First-principles data

Q: What does r²SCAN give for AgMnIn4S8 (R3m) (at 600 K) (remark: metallic, and in good metals electrons carry most of the heat; the lattice part leaves out scattering by electrons, so may be too high)?
A: The lattice thermal conductivity within one 100 nm grain (a) is 0.91 W/(m K), the lattice thermal conductivity within one 100 nm grain (b) is 0.91 W/(m K) and the lattice thermal conductivity within one 100 nm grain (c) is 0.87 W/(m K).